Calculated properties

Crystal; Symmetry; System; Functional; Remark; Result
CsNaTeCl6; P312; -; r²SCAN+rVV10 shifted to the HSE06 gap; -; "refractive index at long wavelengths 1.84; electronic permittivity 3.38; refractive index at 589 nm 1.92; birefringence at long wavelengths 0.005; birefringence at 589 nm 0.002; Abbe number 13"
CdO9V4; P4/n; -; r²SCAN+U; -; volume 12.1 Å³/atom
Ca2Pd6Sb3; P31m; point defect Bi_{Sb}, 1 out of 9; r²SCAN; -; "lattice constant a 7.693 Å; lattice constant c 4.529 Å; mean distance from the doped site to its 5 nearest neighbours 2.699 Å; change in volume per atom 0.607 %"
BaRu2Ga2B; P4/mmm; -; r²SCAN; -; "electrons per atom (filled shells, Ga 4p) 2.1; band centre from the Fermi level (filled shells, Ga 4p) -2.72 eV; electrons per atom (filled shells, B 2p) 2.3; band centre from the Fermi level (filled shells, B 2p) -3.52 eV"
K4O12PbU3; Im-3m; -; r²SCAN; -; "electrons per atom (filled shells, K 3p) 6.0; band centre from the valence band top (filled shells, K 3p) -12.62 eV; electrons per atom (filled shells, Pb 6s) 1.8; band centre from the valence band top (filled shells, Pb 6s) -5.23 eV; electrons per atom (filled shells, Pb 6p) 0.9; band centre from the valence band top (filled shells, Pb 6p) -3.65 eV"
AgBa6In5; Cmmm; -; r²SCAN; -; formation energy -0.47 eV/atom
Ca2MgGa6; P-3m1; -; r²SCAN; -; "field gradient Vzz (Ca) 0.52 ×10²¹ V/m²; field gradient's asymmetry (Ca) 0.00; quadrupole coupling size (Ca) 0.515 MHz; highest NQR line (Ca) 0.110 MHz; field gradient Vzz (Mg) -0.29 ×10²¹ V/m²; field gradient's asymmetry (Mg) 0.00"
Ag6Au5Mg; C2/m; -; r²SCAN; -; states at the Fermi level 0.28 per eV per atom
rock-salt ScN; Fm-3m; interstitial Sc, in the growth that favours it most; r²SCAN with HSE06 band edges; further charges may be stable; "formation energy with Fermi level at valence band top (charge +3) 3.62 eV; formation energy with Fermi level at valence band top (charge +2) 4.52 eV; formation energy with Fermi level at valence band top (charge +1) 5.43 eV; formation energy with Fermi level at valence band top (charge 0) 6.35 eV"
Al2ScSi2; P-3m1; -; r²SCAN; -; volume 18.4 Å³/atom
Cu2GeHgS2Se2; C2; electrons in the conduction band; HSE06 + SOC; -; "Seebeck coefficient at 300 K (doping 1e+18 per cm³) -216 μV/K; Seebeck coefficient at 300 K (doping 1e+19 per cm³) -71 μV/K; Seebeck coefficient at 300 K (doping 1e+20 per cm³) -33 μV/K"
Ag2BiS4Sc; P2/m; electrons in the conduction band; HSE06 + SOC; -; "Seebeck coefficient at 900 K (doping 1e+18 per cm³) -662 μV/K; Seebeck coefficient at 900 K (doping 1e+19 per cm³) -473 μV/K; Seebeck coefficient at 900 K (doping 1e+20 per cm³) -285 μV/K; Seebeck coefficient at 900 K (doping 1e+21 per cm³) -126 μV/K"
gillespite-type CrO10Si4Sr; -; at T = 300 K; r²SCAN+U; -; cubic forces at classical thermal displacements percent of harmonic 14
Tl3BiSc2Te6; C2/m; -; r²SCAN+rVV10; -; "electrons per atom (filled shells, Sc 3d) 1.6; band centre from the valence band top (filled shells, Sc 3d) -2.80 eV; electrons per atom (filled shells, Te 5s) 1.8; band centre from the valence band top (filled shells, Te 5s) -11.48 eV; electrons per atom (filled shells, Te 5p) 4.5; band centre from the valence band top (filled shells, Te 5p) -2.95 eV"
NiPt4Zn3; I4/mmm; -; r²SCAN; metallic, and in good metals electrons carry most of the heat; "bulk over shear modulus 2.77; longitudinal sound speed 4.43 km/s; transverse sound speed 2.19 km/s; mean sound speed 2.45 km/s; Debye temperature 304 K; minimum lattice thermal conductivity 0.85 W/(m K)"
NaGd(SO4)2·H2O; P3221; -; r²SCAN; -; "mean Bader basin volume (Na) 8.7 Å³; mean Bader basin volume (Gd) 13.8 Å³; mean Bader basin volume (H) 2.2 Å³; mean Bader basin volume (S) 3.4 Å³; mean Bader basin volume (O) 15.4 Å³"
Co6Ga6Y; Immm; -; r²SCAN; -; states at the Fermi level 0.48 per eV per atom
Br2CLa2; R-3m; -; r²SCAN+rVV10; -; hole mass (in the ab plane) 1.5 m_e
cubic GeTe(100) grown on cubic Cu3TaTe4(100); -; -; r²SCAN+rVV10; -; "work of separation 0.71 J/m²; shortest distance across 2.67 Å; interface dipole 0.49 eV"
Fe15Si8Ti5V4; F-43m; -; r²SCAN; the magnetic order is undecided; net magnetic moment 0.18 μB/atom
CuFe2Pd9; P4/mmm; -; r²SCAN; -; net magnetic moment 0.81 μB/atom
RuxFe1−xSi (x = 0.233); Pm-3m; chemically disordered alloy; r²SCAN; -; "mean nearest neighbour distances (Ru–Si) 2.46 Å; mean nearest neighbour distances (Fe–Si) 2.39 Å"
InNi2P; Pmmn; -; r²SCAN; -; "field gradient Vzz (Ni) -3.08 ×10²¹ V/m²; field gradient's asymmetry (Ni) 0.31; quadrupole coupling size (Ni) 12.1 MHz; highest NQR line (Ni) 6.13 MHz; field gradient Vzz (In) 2.71 ×10²¹ V/m²; field gradient's asymmetry (In) 0.69"
AgCu7; P4/mmm; -; r²SCAN; -; "states at the Fermi level per eV per atom of its element (Cu 3d) 0.097; states at the Fermi level per eV per atom of its element (Ag 4d) 0.051"